{"compound": "K2CuVSe2S2", "space_group": "C2/c", "system": "temperature: 300", "method": "Boltzmann equation in r2SCAN", "mean lattice thermal conductivity in r2SCAN at 300 K [W/(m K)]": 0.58, "lattice thermal conductivity in its worst direction at 300 K by the Boltzmann equation in r2SCAN [W/(m K)]": 0.34, "ratio of the best direction's lattice thermal conductivity to the worst's at 300 K by the Boltzmann equation in r2SCAN": 2.75, "mean width of the phonons, as a share of their frequency, at 300 K by the Boltzmann equation in r2SCAN [%]": 6.51, "share of the lattice thermal conductivity that is tunnelling between modes at 300 K by the Boltzmann equation in r2SCAN [%]": 24.04}
{"compound": "Mg3Zn(O2)4", "space_group": "R-3", "system": "temperature: 300", "method": "Boltzmann equation in r2SCAN", "mean lattice thermal conductivity in r2SCAN at 300 K [W/(m K)]": 15.0, "lattice thermal conductivity in its worst direction at 300 K by the Boltzmann equation in r2SCAN [W/(m K)]": 14.82, "ratio of the best direction's lattice thermal conductivity to the worst's at 300 K by the Boltzmann equation in r2SCAN": 1.04, "mean width of the phonons, as a share of their frequency, at 300 K by the Boltzmann equation in r2SCAN [%]": 1.15, "share of the lattice thermal conductivity that is tunnelling between modes at 300 K by the Boltzmann equation in r2SCAN [%]": 3.28}
{"compound": "Zn3BeTe4", "space_group": "I-42m", "system": "temperature: 300", "method": "Boltzmann equation in r2SCAN", "mean lattice thermal conductivity in r2SCAN at 300 K [W/(m K)]": 14.54, "lattice thermal conductivity in its worst direction at 300 K by the Boltzmann equation in r2SCAN [W/(m K)]": 13.65, "ratio of the best direction's lattice thermal conductivity to the worst's at 300 K by the Boltzmann equation in r2SCAN": 1.10, "mean width of the phonons, as a share of their frequency, at 300 K by the Boltzmann equation in r2SCAN [%]": 0.67, "share of the lattice thermal conductivity that is tunnelling between modes at 300 K by the Boltzmann equation in r2SCAN [%]": 0.64}
{"compound": "LN-type zinc metatitanate", "system": "temperature: 300", "method": "Boltzmann equation in r2SCAN", "mean lattice thermal conductivity in r2SCAN at 300 K [W/(m K)]": 5.23, "lattice thermal conductivity in its worst direction at 300 K by the Boltzmann equation in r2SCAN [W/(m K)]": 5.01, "ratio of the best direction's lattice thermal conductivity to the worst's at 300 K by the Boltzmann equation in r2SCAN": 1.13, "mean width of the phonons, as a share of their frequency, in r2SCAN at 300 K [%]": 3.4, "share of the lattice thermal conductivity that is tunnelling between modes at 300 K by the Boltzmann equation in r2SCAN [%]": 11.39}
{"compound": "Sc2TeO6", "space_group": "P42/mnm", "system": "temperature: 300", "method": "Boltzmann equation in r2SCAN", "mean lattice thermal conductivity in r2SCAN at 300 K [W/(m K)]": 18.3, "lattice thermal conductivity in its worst direction at 300 K by the Boltzmann equation in r2SCAN [W/(m K)]": 18.07, "ratio of the best direction's lattice thermal conductivity to the worst's at 300 K by the Boltzmann equation in r2SCAN": 1.03, "mean width of the phonons, as a share of their frequency, at 300 K by the Boltzmann equation in r2SCAN [%]": 1.17, "share of the lattice thermal conductivity that is tunnelling between modes at 300 K by the Boltzmann equation in r2SCAN [%]": 2.30}
{"compound": "Hf3PtN", "space_group": "Pnma", "system": "temperature: 300", "method": "Boltzmann equation in r2SCAN", "remark": "without scattering by electrons; metallic, and in good metals electrons carry most of the heat; the lattice part leaves out scattering by electrons, so may be too high", "mean lattice thermal conductivity in r2SCAN at 300 K [W/(m K)]": 3.66, "lattice thermal conductivity in its worst direction at 300 K by the Boltzmann equation in r2SCAN [W/(m K)]": 3.04, "ratio of the best direction's lattice thermal conductivity to the worst's at 300 K by the Boltzmann equation in r2SCAN": 1.45}
{"compound": "CdIn2GeN4", "space_group": "Pmn21", "system": "temperature: 300", "method": "Boltzmann equation in r2SCAN", "mean lattice thermal conductivity in r2SCAN at 300 K [W/(m K)]": 29.2, "lattice thermal conductivity in its worst direction at 300 K by the Boltzmann equation in r2SCAN [W/(m K)]": 26.36, "ratio of the best direction's lattice thermal conductivity to the worst's at 300 K by the Boltzmann equation in r2SCAN": 1.16, "mean width of the phonons, as a share of their frequency, at 300 K by the Boltzmann equation in r2SCAN [%]": 0.53, "share of the lattice thermal conductivity that is tunnelling between modes at 300 K by the Boltzmann equation in r2SCAN [%]": 0.43}
{"compound": "aluminum antimonate", "space_group": "Cmmm", "system": "temperature: 300", "method": "Boltzmann equation in r2SCAN", "mean lattice thermal conductivity in r2SCAN at 300 K [W/(m K)]": 43.9, "lattice thermal conductivity in its worst direction at 300 K by the Boltzmann equation in r2SCAN [W/(m K)]": 27.71, "ratio of the best direction's lattice thermal conductivity to the worst's at 300 K by the Boltzmann equation in r2SCAN": 2.11, "mean width of the phonons, as a share of their frequency, at 300 K by the Boltzmann equation in r2SCAN [%]": 0.76, "share of the lattice thermal conductivity that is tunnelling between modes at 300 K by the Boltzmann equation in r2SCAN [%]": 0.62}